{"formula": "Sc2VB6", "sg": "P6/mmm", "xc": "DFT (r2SCAN)", "size of the V NMR quadrupolar coupling CQ [MHz]": 3.25, "position of the highest-frequency peak in the vanadium NQR spectrum [MHz]": 0.697, "Vzz(B) [×10²¹ V/m²]": -0.64, "EFG asymmetry (B)": 0.79, "size of the B NMR quadrupolar coupling CQ [MHz]": 0.624, "position of the highest-frequency peak in the boron NQR spectrum [MHz]": 0.343}
{"formula": "monoclinic Zn11CuHf", "sg": "No. 12", "xc": "DFT (r2SCAN)", "size of the Cu NMR quadrupolar coupling CQ [MHz]": 5.42, "position of the highest-frequency peak in the copper NQR spectrum [MHz]": 2.81}
{"formula": "Rb2ZrMo3O12", "sg": "C2/c", "xc": "DFT (r2SCAN)", "size of the Zr NMR quadrupolar coupling CQ [MHz]": 18.0, "position of the highest-frequency peak in the zirconium NQR spectrum [MHz]": 5.02}
{"formula": "orthorhombic CrInCuS4", "sg": "No. 74", "xc": "DFT (r2SCAN)", "size of the In NMR quadrupolar coupling CQ [MHz]": 30.0, "position of the highest-frequency peak in the indium NQR spectrum [MHz]": 4.87, "Vzz(Cr) [×10²¹ V/m²]": -0.57, "EFG asymmetry (Cr)": 0.05, "size of the Cr NMR quadrupolar coupling CQ [MHz]": 2.07, "position of the highest-frequency peak in the chromium NQR spectrum [MHz]": 1.03}
{"formula": "orthorhombic Al3Cu2NiHf2Sc", "sg": "No. 38", "xc": "DFT (r2SCAN)", "size of the Hf NMR quadrupolar coupling CQ [MHz]": 1252, "position of the highest-frequency peak in the hafnium NQR spectrum [MHz]": 264, "Vzz(Ni) [×10²¹ V/m²]": -2.92, "EFG asymmetry (Ni)": 0.29, "size of the Ni NMR quadrupolar coupling CQ [MHz]": 11.4, "position of the highest-frequency peak in the nickel NQR spectrum [MHz]": 5.80}
{"formula": "tetragonal InSc2YO", "sg": "No. 123", "xc": "DFT (r2SCAN)", "size of the O NMR quadrupolar coupling CQ [MHz]": 0.550, "position of the highest-frequency peak in the oxygen NQR spectrum [MHz]": 0.165}
{"formula": "K2CaSi2O5(CO3)", "sg": "P6322", "xc": "DFT (r2SCAN)", "size of the Ca NMR quadrupolar coupling CQ [MHz]": 2.32, "position of the highest-frequency peak in the calcium NQR spectrum [MHz]": 0.498, "Vzz(Si) [×10²¹ V/m²]": -3.94, "EFG asymmetry (Si)": 0.00, "Vzz(C) [×10²¹ V/m²]": 3.22, "EFG asymmetry (C)": 0.00}
{"formula": "monoclinic Mn2CuCs3Cl9", "sg": "No. 12", "xc": "r2SCAN+U+rVV10", "size of the Mn NMR quadrupolar coupling CQ [MHz]": 15.9, "position of the highest-frequency peak in the manganese NQR spectrum [MHz]": 4.78}
{"formula": "Sc6GeAs2Se3", "sg": "C2/m", "xc": "DFT (r2SCAN)", "size of the As NMR quadrupolar coupling CQ [MHz]": 2.81, "position of the highest-frequency peak in the arsenic NQR spectrum [MHz]": 1.41}
{"formula": "rhombohedral K2RbAsCl6", "sg": "No. 146", "xc": "r2SCAN+rVV10", "size of the As NMR quadrupolar coupling CQ [MHz]": 2.47, "position of the highest-frequency peak in the arsenic NQR spectrum [MHz]": 1.23}
{"formula": "PuCoBC", "sg": "P4/nmm", "xc": "DFT (r2SCAN)", "size of the B NMR quadrupolar coupling CQ [MHz]": 0.850, "position of the highest-frequency peak in the boron NQR spectrum [MHz]": 0.425, "Vzz(C) [×10²¹ V/m²]": -0.62, "EFG asymmetry (C)": 0.52}
{"formula": "orthorhombic HgLaRbS3", "sg": "No. 63", "xc": "r2SCAN+rVV10", "size of the La NMR quadrupolar coupling CQ [MHz]": 23.7, "position of the highest-frequency peak in the lanthanum NQR spectrum [MHz]": 4.71}
{"formula": "hexagonal AlCu3Ca2", "sg": "No. 194", "xc": "DFT (r2SCAN)", "size of the Cu NMR quadrupolar coupling CQ [MHz]": 11.2, "position of the highest-frequency peak in the copper NQR spectrum [MHz]": 6.22}
{"formula": "La12MgFe6", "sg": "Im-3", "xc": "DFT (r2SCAN)", "size of the Mg NMR quadrupolar coupling CQ [MHz]": 0.835, "position of the highest-frequency peak in the magnesium NQR spectrum [MHz]": 0.247, "Vzz(Fe) [×10²¹ V/m²]": 3.20, "EFG asymmetry (Fe)": 0.25}
{"formula": "Ba2TiMoO6", "sg": "I4/mmm", "xc": "r2SCAN+U", "size of the Ti NMR quadrupolar coupling CQ [MHz]": 15.3, "position of the highest-frequency peak in the titanium NQR spectrum [MHz]": 3.28, "Vzz(Mo) [×10²¹ V/m²]": -9.19, "EFG asymmetry (Mo)": 0.00, "size of the Mo NMR quadrupolar coupling CQ [MHz]": 4.89, "position of the highest-frequency peak in the molybdenum NQR spectrum [MHz]": 1.47}
{"formula": "monoclinic Sn6In2Mg", "sg": "No. 12", "xc": "DFT (r2SCAN)", "size of the In NMR quadrupolar coupling CQ [MHz]": 135, "position of the highest-frequency peak in the indium NQR spectrum [MHz]": 22.5}
{"formula": "monoclinic PaNiZn2O6", "sg": "No. 15", "xc": "r2SCAN+U", "size of the Ni NMR quadrupolar coupling CQ [MHz]": 18.2, "position of the highest-frequency peak in the nickel NQR spectrum [MHz]": 9.13}
{"formula": "In(SH)Se", "sg": "Cmc21", "xc": "r2SCAN+rVV10", "size of the H NMR quadrupolar coupling CQ [MHz]": 0.131, "position of the highest-frequency peak in the hydrogen NQR spectrum [MHz]": 0.099, "Vzz(Se) [×10²¹ V/m²]": -8.46, "EFG asymmetry (Se)": 0.90, "Vzz(S) [×10²¹ V/m²]": 10.1, "EFG asymmetry (S)": 0.60}
{"formula": "hexagonal NiHf6Sb2", "sg": "No. 189", "xc": "DFT (r2SCAN)", "size of the Sb NMR quadrupolar coupling CQ [MHz]": 15.7, "position of the highest-frequency peak in the antimony NQR spectrum [MHz]": 4.72}
{"formula": "rhombohedral Sn2Rh4NiLa", "sg": "No. 166", "xc": "DFT (r2SCAN)", "size of the Ni NMR quadrupolar coupling CQ [MHz]": 14.2, "position of the highest-frequency peak in the nickel NQR spectrum [MHz]": 7.08, "Vzz(Sn) [×10²¹ V/m²]": 9.45, "EFG asymmetry (Sn)": 0.00}
{"formula": "orthorhombic BaLiRbF4", "sg": "No. 63", "xc": "DFT (r2SCAN)", "size of the Li NMR quadrupolar coupling CQ [MHz]": 0.117, "position of the highest-frequency peak in the lithium NQR spectrum [MHz]": 0.059, "Vzz(Ba) [×10²¹ V/m²]": -8.29, "EFG asymmetry (Ba)": 0.34, "size of the Ba NMR quadrupolar coupling CQ [MHz]": 47.3, "position of the highest-frequency peak in the barium NQR spectrum [MHz]": 24.1}
{"formula": "monoclinic ZnAu6Hf2", "sg": "No. 12", "xc": "DFT (r2SCAN)", "size of the Zn NMR quadrupolar coupling CQ [MHz]": 2.69, "position of the highest-frequency peak in the zinc NQR spectrum [MHz]": 0.768}
{"formula": "tetragonal RuO2F2", "sg": "No. 92", "xc": "DFT (r2SCAN)", "size of the O NMR quadrupolar coupling CQ [MHz]": 3.00, "position of the highest-frequency peak in the oxygen NQR spectrum [MHz]": 0.872, "Vzz(F) [×10²¹ V/m²]": 15.6, "EFG asymmetry (F)": 0.14}
{"formula": "tetragonal LiCsCl2", "sg": "No. 129", "xc": "r2SCAN+rVV10", "size of the Li NMR quadrupolar coupling CQ [MHz]": 0.0055, "position of the highest-frequency peak in the lithium NQR spectrum [MHz]": 0.0027}